We ran r²SCAN+rVV10 shifted to the HSE06 gap on Ge3Se2I2 [#12] and found that its index of refraction at 589 nm almost perpendicular to the ab-plane is 4.09, its index of refraction for b-polarized light (589 nm) is 5.85 and its refractive index at 589 nm for light polarized at 8° to a is 5.89.

When SnCo2Sc2 [#71] is calculated with r2SCAN, the density of states at the Fermi energy including spin-orbit interaction is 0.49 per eV per atom.

When Al2PdCo [#123] is calculated with r2SCAN, the μ_Co is 0.97 μB and the μ_Pd is 0.04 μB.

We ran LDA on a substitutional I impurity at the S site (site 1 of 3) in CdPb5S3Se3 [#25] (1 out of 6) and found that its calculated energy separation between the highest filled and lowest empty states is 0.000 eV.